Calculations on Ge/Al0.6875Ga0.3125As on Ge(110) with HSE06 + SOC yield a valence band lineup (Ge measured from Al0.6875Ga0.3125As) of 1.043 eV, a theoretical band gap Eg of Ge of 0.716 eV and a theoretical band gap Eg of Al0.6875Ga0.3125As of 1.948 eV. With a dielectric-dependent hybrid + SOC, we obtain for a β-Al0.5In0.25Ga1.25O3/β-Al0.25In0.25Ga1.5O3 heterostructure on a (010) β-Al0.5In0.25Ga1.25O3 substrate (remark: this method failed a lab check: barrier for holes) a valence band lineup (β-Al0.5In0.25Ga1.25O3 measured from β-Al0.25In0.25Ga1.5O3) of 0.073 eV. With a dielectric-dependent hybrid + SOC, we obtain for a PbZr0.5Ti0.5O3/Ba0.5Pb0.5Hf0.25Sn0.75O3 heterostructure on a (001) PbZr0.5Ti0.5O3 substrate a valence band lineup (PbZr0.5Ti0.5O3 measured from Ba0.5Pb0.5Hf0.25Sn0.75O3) of 0.665 eV, a theoretical band gap Eg of PbZr0.5Ti0.5O3 of 3.160 eV and a theoretical band gap Eg of Ba0.5Pb0.5Hf0.25Sn0.75O3 of 4.296 eV. With a dielectric-dependent hybrid + SOC, we obtain for a β-Al0.25Ga1.75O3/β-Al0.5In0.25Ga1.25O3 heterostructure on a (010) β-Al0.25Ga1.75O3 substrate (remark: this method failed a lab check: barrier for holes) a valence band lineup (β-Al0.25Ga1.75O3 measured from β-Al0.5In0.25Ga1.25O3) of -0.098 eV. With HSE06 + SOC, we obtain for an Al0.375Ga0.625As/Si0.03125Ge0.96875 heterostructure on a (110) Ge substrate a valence band lineup (Al0.375Ga0.625As measured from Si0.03125Ge0.96875) of -0.827 eV, a theoretical band gap Eg of Al0.375Ga0.625As of 1.813 eV and a theoretical band gap Eg of Si0.03125Ge0.96875 of 0.724 eV. With a dielectric-dependent hybrid + SOC, we obtain for a β-Al1.25In0.5Ga0.25O3/β-Ga2O3 heterostructure on a (010) β-Al0.5In0.25Ga1.25O3 substrate (remark: this method failed a lab check: barrier for holes) a valence band lineup (β-Al1.25In0.5Ga0.25O3 measured from β-Ga2O3) of -0.134 eV.